- Pd3O4 (space group Pm-3n): DFT (PBE) unit cell volume (14 atoms) 177.5 Å³
- Cd4MgSe2Te3 (space group Cm): r2SCAN meta-GGA unit cell volume 643.5 Å³, number of formula units Z 2
- α-ThSi2-type LaSi2: DFT (PBEsol) unit cell volume (Z = 4) 252.3 Å³, volume per atom 21.03 Å³
- TiMgCu2S2Se2 (space group Fmm2): r2SCAN meta-GGA unit cell volume 675.4 Å³, number of formula units Z 4
- MgCaTe2Se8 (space group I-4): PET-MAD-S 1.6 (machine-learned potential) unit cell volume (Z = 2) 634.9 Å³
- Al4Se3S (space group P3m1): MACE-MPA-0+D3(BJ) (machine-learned potential) unit cell volume 191.8 Å³, number of atoms in the cell 8, volume per atom 23.98 Å³
- CaCrO4 (space group I41/amd): r2SCAN+rVV10 unit cell volume (24 atoms) 322.3 Å³, volume per atom 13.43 Å³
- AlYN2 (space group P3121): HSE06 hybrid DFT unit cell volume 156.5 Å³, number of atoms in the cell 12
- GeSi2S6 (space group Fdd2): r2SCAN+rVV10 unit cell volume 1731 Å³, number of atoms in the cell 72, volume per atom 24.04 Å³
- CuPdScY (space group F-43m): HSE06 hybrid DFT unit cell volume (16 atoms) 313.4 Å³, volume per atom 19.59 Å³
- MgCu2SiSe3S (space group Cm): HSE06 hybrid DFT unit cell volume 341.6 Å³, number of atoms in the cell 16, volume per atom 21.35 Å³
- Zr4Si4Te2SeS (space group I4mm): MACE-MPA-0 (machine-learned potential) unit cell volume (24 atoms) 474.9 Å³
- GaAlSb2 (space group P-4m2): DFT (PBEsol) unit cell volume 115.4 Å³, number of formula units Z 1
- BiTeCl (space group P63mc): BLYP (remark: it relaxed far from the starting structure) unit cell volume (Z = 2) 323.0 Å³
- Al4ZnNi (space group I41/amd): DFT (PBEsol) unit cell volume (24 atoms) 382.5 Å³
- Ni2N (space group P4/mmm): r2SCAN meta-GGA unit cell volume (3 atoms) 27.99 Å³, volume per atom 9.330 Å³
- AlLu2Si2 (space group Immm): PET-OMat-S (machine-learned potential) unit cell volume 192.5 Å³, number of formula units Z 2, volume per atom 19.25 Å³
- Al4AsS3 (space group I4/mmm): HSEsol unit cell volume 270.1 Å³, number of formula units Z 2
- Ag2SbAsTe4 (space group P2/m): r2SCAN+rVV10 unit cell volume (Z = 1) 211.9 Å³
- Zr4Pt4SnGeSi2 (space group Pm): r2SCAN+rVV10 unit cell volume 235.6 Å³, number of formula units Z 1
- AuRbCl4 (space group C2/c): vdW-DF2 unit cell volume 738.5 Å³, number of formula units Z 4, volume per atom 30.77 Å³
- GeSi3 (space group P-4m2): Tersoff (force field) unit cell volume 165.1 Å³, number of formula units Z 2
- BaCdH2O2At2 (space group Cm): PET-MAD-S 1.6+D3(BJ) (machine-learned potential) unit cell volume (Z = 2) 397.4 Å³
- ZnNiLaGe (space group R3m): HSE06 hybrid DFT unit cell volume (hexagonal axes, Z = 3) 237.0 Å³, volume per atom 19.75 Å³